Computed values

compound, symmetry, method, result
defect pyrochlore TlTaO3, -, DFT (PBEsol), cell volume (80 atoms) 1205 Å³
Ag2 In3, #164, MACE-MPA-0 (machine-learned potential), cell volume V (5 atoms) 118.8 Å³
Ca1 O6 Ru2 Sn1, #155, DFT (PBE), unit cell volume (hexagonal axes) 354.8 Å³; number of atoms in the cell 30; volume per atom 11.82 Å³
Ag1 Nb2, #12, HSE06 hybrid DFT, unit cell volume 105.6 Å³; number of atoms in the cell 6
Nb1 Se4 Ti1, #10, optB88-vdW, unit cell volume (6 atoms) 135.6 Å³
Ni3 Ru1 V4 Zr4, #6, r2SCAN meta-GGA, conventional cell volume 186.8 Å³; number of formula units Z 1
O4 Sn1 Sr3, #36, r2SCAN meta-GGA, cell volume (Z = 4) 549.1 Å³
Bi2 Ga1 Sr1, #123, DFT (PBEsol), cell volume (4 atoms) 114.0 Å³
Ga2 N1 Ti6, #225, optB88-vdW, cell volume (36 atoms) 538.9 Å³
Br6 Pb1 Tl2, #225, HSEsol, unit cell volume (Z = 4) 1156 Å³
Ca1 O6 Pb2 Ru1, #14, r2SCAN meta-GGA, unit cell volume 273.0 Å³; number of atoms in the cell 20
As1 Li1 Sr1, #187, DFT (PBEsol), unit cell volume 70.59 Å³; number of formula units Z 1
Fr2YInI6, Fm-3m, LDA+SOC, unit cell volume (Z = 4) 1824 Å³; volume per atom 45.61 Å³
Sc17OsMo3O36, P1, r2SCANh, cell volume V (57 atoms) 639.5 Å³
Ba1 O2 Zn1, #152, PET-OMat-S (machine-learned potential), volume of the unit cell 210.8 Å³; number of atoms in the cell 12
Mg3Zn, Pm-3m, r2SCAN meta-GGA, cell volume (4 atoms) 78.80 Å³
Cr1 N6 Ti3 W2, #174, MACE-MPA-0 (machine-learned potential), unit cell volume (12 atoms) 122.3 Å³; volume per atom 10.19 Å³
BaN6, Fddd, r2SCAN+D3(BJ), unit-cell volume 950.2 Å³; number of formula units Z 8; volume per atom 16.97 Å³
Pt8 Zr1, #139, r2SCAN+rVV10, unit cell volume (18 atoms) 279.7 Å³
La2 O6 Pb1 Sn1, #148, PET-OMAD-S (machine-learned potential), unit cell volume (hexagonal axes) 498.4 Å³; number of formula units Z 3; volume per atom 16.61 Å³
S1 Se3 V2, #187, r2SCAN+rVV10, cell volume 238.1 Å³; number of formula units Z 2
Al1 F1 O3 Sr2, #129, r2SCAN meta-GGA, cell volume V (Z = 2) 183.3 Å³
Au24 Ba11 Rb1 Th4 Zn8, #191, r2SCAN meta-GGA, unit cell volume (48 atoms) 1295 Å³
Hf3 Ta2, #156, MACE-MPA-0 (machine-learned potential), cell volume V 206.6 Å³; number of atoms in the cell 10